DFT results

Within hybrid DFT (HSE06), Cd_{Zn} (site 2 of 3) in GaZn5Ca6 in C2/m (1/15 substitution) is found to have an energy of substitution of -0.25 eV.
BeLiBO3 in P-1 was studied in DFT (r2SCAN), where its valence-band separation Ev1 − Ev2 equals 0.13 eV.
Within DFT (r2SCAN), Au2C2N2TeSe in P3m1 is found to have a volumetric mass density of 5.138 g/cm^3, a nearest-neighbor distance averaged over all atoms of 1.665 Å, a cell parameter a of 4.534 Å, a lattice constant c of 23.69 Å and an average distance from the Au site to its first coordination shell of 2.388 Å.
PdRb2S2 in Immm was studied in r²SCAN+rVV10, where its Vzz at the Rb nucleus equals 4.73 ×10²¹ V/m², its (Vxx − Vyy)/Vzz at the Rb site equals 0.46, its size of the Rb NMR quadrupolar coupling CQ equals 15.3 MHz, its max. NQR freq. (Rb) equals 7.89 MHz, its Vzz at the S nucleus equals -9.76 ×10²¹ V/m² and its (Vxx − Vyy)/Vzz at the S site equals 0.35.
CrZn2CsBr8 in R-3 was studied in hybrid DFT (HSE06), where its highest Cr on-site moment magnitude within atom-centered spheres equals 2.93 μ_B.
Within DFT (r2SCAN), Sc5As4P in I4/m is found to have an interband ε2 at 3 eV of 12 and an interband ε2 at 5 eV of 8.5.
Cd3Zn4Se7 in R3 was studied in Stillinger-Weber (force field), where its min. optical phonon freq. at Γ (imag. as negative) equals 84.11 cm⁻¹.
C14 MoBe2 in P63/mmc was studied in r²SCAN+rVV10, where its mean atomic volume equals 10.3 Å^3/atom.
a (0001)-oriented NiDyP surface in P63/mmc (terminated by half a plane of Dy, with Ni beneath) was studied in DFT (r2SCAN), where its WF equals 2.56 eV.
Within hybrid DFT (HSE06), Si2Te in P-1 is found to have a calculated band-gap energy of 0.47 eV.
Within hybrid DFT (HSE06), Cu2BaS2 in Fddd is found to have a calculated band-gap energy of 2.07 eV. When Cu2BaS2 (phase not stated) is measured, the band gap is 2.3 eV.
C14H9ClF2O2S in P-1 was studied in r²SCAN+rVV10, where its energy above the ground-state hull equals 309 meV/atom, its atomization energy per atom equals 5.09 eV/atom and its volumetric mass density equals 1.64 g/cm^3.